DFT results

crystal  symmetry  system  theory  result
FeNiSb2Ti2  R3m  calculated at 300 K  r²SCAN  cubic forces at classical thermal displacements percent of harmonic 13; four phonon percent of heat carrying phonons scattering 2; tunnelling percent of conductivity 1
CrNiS4Ti  Imma  calculated at 300 K  r²SCAN  cubic forces at classical thermal displacements percent of harmonic 19; four phonon percent of heat carrying phonons scattering 8; tunnelling percent of conductivity 4
Er2O4SSi  Cmce  calculated at 600 K  r²SCAN  cubic forces at classical thermal displacements percent of harmonic 19; four phonon percent of heat carrying phonons scattering 11; tunnelling percent of conductivity 27
Sr3Cr2Ge3O12  Ia-3d  at 600 K  r2SCAN+U  cubic forces at classical thermal displacements percent of harmonic 22; four phonon percent of heat carrying phonons scattering 6; tunnelling percent of conductivity 23
YWN3  P21/m  at 600 K  r²SCAN  cubic forces at classical thermal displacements percent of harmonic 18; four phonon percent of heat carrying phonons scattering 10; tunnelling percent of conductivity 9
AgCuF6Sc  C2/c  calculated at 300 K  r²SCAN  cubic forces at classical thermal displacements percent of harmonic 24; four phonon percent of heat carrying phonons scattering 21; tunnelling percent of conductivity 40
BaSiSr  Pnma  calculated at 600 K  r²SCAN  cubic forces at classical thermal displacements percent of harmonic 28; four phonon percent of heat carrying phonons scattering 13; tunnelling percent of conductivity 24
MnNaO6Si2 clinopyroxene  -  calculated at 600 K  r2SCAN+U  cubic forces at classical thermal displacements percent of harmonic 19; four phonon percent of heat carrying phonons scattering 18; tunnelling percent of conductivity 22
Cs2Se3Sn  C2/m  calculated at 300 K  r2SCAN+rVV10  cubic forces at classical thermal displacements percent of harmonic 23; four phonon percent of heat carrying phonons scattering 31; tunnelling percent of conductivity 30
FeGa  R-3m  calculated at 600 K  r²SCAN  cubic forces at classical thermal displacements percent of harmonic 25; four phonon percent of heat carrying phonons scattering 12; tunnelling percent of conductivity 34
BiMoO8PRb2  Ibca  calculated at 300 K  r²SCAN  cubic forces at classical thermal displacements percent of harmonic 14
OSZr  P2_13  calculated at 300 K  r²SCAN  cubic forces at classical thermal displacements percent of harmonic 13; four phonon percent of heat carrying phonons scattering 3; tunnelling percent of conductivity 2